Calculated properties

crystal	symmetry	theory	volume-normalized absorption cross section of a small nanosphere in water (400–700 nm) [μm²/μm³]	volume-normalized absorption cross section of a small nanosphere in water (700–1350 nm) [μm²/μm³]
CoGeSc	P4/nmm	r2SCAN	15	5.8
NPtSr4	C2/c	r2SCAN	26	14
Mg2SnZn2	Cmmm	r2SCAN	8.6	3.0
B2Co3Lu	P6/mmm	r2SCAN	16	4.7